DFT results

tetragonal CdZnGe₂P₄ (space group #82) was studied in r2SCAN, where its hole mass (in the ab plane) equals 0.48 m_e and its hole mass (along c) equals 0.42 m_e.
Within r²SCAN+rVV10, C10H15NO2S (space group P21) is found to have a hole mass (at 6° from the normal to the ab plane) of 3.0 m_e, a hole mass (at 6° from a) of 16 m_e and a hole mass (along b) of 23 m_e.
rhombohedral intermetallic Cs₅AuBi₂ (space group #166) was studied in r²SCAN+rVV10, where its hole mass (in the ab plane) equals 0.96 m_e and its hole mass (along c) equals 0.79 m_e.
orthorhombic BaAc₂NpN₅ (barium actinium neptunium nitride) (space group #71) was studied in r2SCAN, where its hole mass (along c) equals 0.38 m_e, its hole mass (along b) equals 1.1 m_e and its hole mass (along a) equals 1.8 m_e.
monoclinic BaMnVF₇ (barium manganese vanadium fluoride) (space group #15) was studied in r²SCAN+U, where its hole mass (at 2° from c) equals 15 m_e.
CrSBr (space group Pmmn) was studied in r²SCAN+rVV10, where its hole mass (along b) equals 0.50 m_e, its hole mass (along a) equals 2.4 m_e and its hole mass (along c) equals 2.4 m_e.
CsMnS2 (space group C2/c) was studied in r²SCAN+rVV10, where its hole mass (along c) equals 1.1 m_e and its hole mass (normal to the bc plane) equals 47 m_e.
Within r2SCAN, BaGaIrO6 (space group P312) is found to have a hole mass (in the ab plane) of 4.7 m_e and a hole mass (along c) of 17 m_e.
monoclinic CuInSeS (space group #9) was studied in r2SCAN, where its hole mass (at 12° from c) equals 0.55 m_e, its hole mass (along b) equals 1.1 m_e and its hole mass (at 12° from the normal to the bc plane) equals 1.5 m_e.
monoclinic K₂VCl₄F₂ (space group #12) was studied in r²SCAN+U, where its hole mass (along b) equals 4.2 m_e and its hole mass (at 15° from a) equals 45 m_e.
triclinic Mg₉V₁₀O₂₄ (magnesium vanadium oxide) (space group #2) was studied in r²SCAN+U, where its hole mass (along [1−10]) equals 4.0 m_e.
Within r²SCAN+U, rhombohedral Sr₆YCr(BO₃)₆ (space group #148) is found to have a hole mass (in the ab plane) of 21 m_e and a hole mass (along c) of 20 m_e.